First-principles data

Within PBEsol+DMFT, an atomically thin sheet of TiF (titanium(I) fluoride) (R$\bar{3}$m) (2 layers) is found to have an electronic specific-heat coefficient γ of 1.746 mJ/(mol K²).